compound, symmetry, method, remark, result
BaCuBSe3, "C2/m, No. 12", SevenNet-l3i5 (machine-learned potential), -, cell volume 608.2 Å³; number of atoms in the cell 24
L12 NbZn3, -, DFT (LDA), -, unit cell volume (Z = 1) 55.61 Å³
LiMgPd, "P4/nmm, No. 129", DFT-r2SCAN, -, unit cell volume 98.76 Å³; number of formula units Z 2
FeSi-type OsSi, P213, DFT-r2SCAN, -, unit cell volume 108.2 Å³; number of atoms in the cell 8; volume per atom 13.52 Å³
Ga6BP6Sb, R3m, DFT-PBEsol, -, conventional cell volume (hexagonal axes) 835.7 Å³; number of formula units Z 3
La5Fe2O12, "C2, No. 5", r2SCAN+U, -, volume of the unit cell (38 atoms) 565.4 Å³
Ti6ZnGa, "Pm-3, No. 200", DFT-r2SCAN, -, conventional cell volume 128.5 Å³; number of formula units Z 1
CoAuTe4, "P2_1/c, No. 14", PET-OMat-S (machine-learned potential), -, unit cell volume 292.4 Å³; number of formula units Z 2; volume per atom 24.36 Å³
FeCoPtPd, "Pmmm, No. 47", DFT-PBEsol, -, unit cell volume (Z = 1) 52.15 Å³; volume per atom 13.04 Å³
K2TiP2, Ibam, HSEsol, -, conventional cell volume (20 atoms) 568.8 Å³; volume per atom 28.44 Å³
ZnHg5Se4Te2, "P3m1, No. 156", PBEsol+D3, -, conventional cell volume (12 atoms) 339.8 Å³
Nb2MoCrN4, P-6m2, SevenNet-l3i5 (machine-learned potential), -, unit cell volume (Z = 1) 85.25 Å³; volume per atom 10.66 Å³
Mg5Co9P7, P-6, PET-OMat-S (machine-learned potential), -, conventional cell volume (Z = 1) 263.9 Å³
WVS2Te2, "P-6m2, No. 187", r2SCAN+rVV10, -, cell volume V 128.6 Å³; number of formula units Z 1
Nb4O9(O2), "P1, No. 1", DFT-r2SCAN, -, volume of the unit cell 197.4 Å³; number of atoms in the cell 15
triphosphorus pentanitride (P3N5), "Imm2, No. 44", DFT-PBE, -, volume of the unit cell 164.8 Å³; number of formula units Z 2; volume per atom 10.30 Å³
VMnFeMg, "F-43m, No. 216", DFT-PBEsol, doubtful, unit cell volume 199.6 Å³; number of atoms in the cell 16
rock-salt RbI, Fm-3m, RPBE, -, unit cell volume (Z = 4) 465.8 Å³
NbCrCN, "P3m1, No. 156", DFT-r2SCAN, -, unit cell volume (Z = 1) 39.20 Å³; volume per atom 9.801 Å³
Ta4BeB7, "P6_3/mmc, No. 194", DFT-r2SCAN, -, unit cell volume (Z = 2) 222.5 Å³
cesium tetrabromopalladate(II) (Cs2PdBr4), "P4/mmm, No. 123", DFT-PBEsol, -, volume of the unit cell (Z = 1) 285.4 Å³; volume per atom 40.77 Å³
dimolybdenum nitride (Mo2N), "I4_1/amd, No. 141", DFT-r2SCAN, -, unit cell volume (12 atoms) 143.4 Å³
LiZr2Ta2C3O2, R-3m, DFT-r2SCAN, -, "volume of the unit cell (hexagonal axes, Z = 3) 340.5 Å³"
Rb2TeSe4, "C2/m, No. 12", r2SCAN+rVV10, -, conventional cell volume (14 atoms) 445.9 Å³
gallium monochloride (GaCl), "Cmcm, No. 63", r2SCAN+rVV10, -, volume of the conventional unit cell (8 atoms) 189.2 Å³; volume per atom 23.65 Å³
LaSbTe, "P4/nmm, No. 129", PET-OMAD-S (machine-learned potential), -, cell volume (6 atoms) 186.0 Å³; volume per atom 31.00 Å³
rhombohedral KNbO3, R3m, vdW-DF2, -, "cell volume (hexagonal axes, 15 atoms) 208.3 Å³; volume per atom 13.88 Å³"
Cd2SnGeAs4, C2, DFT (LDA), -, cell volume 411.5 Å³; number of atoms in the cell 16; volume per atom 25.72 Å³
LiSrPb, P-6m2, DFT-r2SCAN, -, cell volume V 88.35 Å³; number of atoms in the cell 3; volume per atom 29.45 Å³
Ge3Si2Te5, Cm, r2SCAN+D4, -, cell volume V 544.8 Å³; number of atoms in the cell 20
Be2Sn2As3P, C2, r2SCAN+rVV10, -, unit cell volume (16 atoms) 343.0 Å³
cesium germanium trichloride (CsGeCl3), "R3m, No. 160", DFT-PBEsol, -, "unit cell volume (hexagonal axes, Z = 3) 442.5 Å³"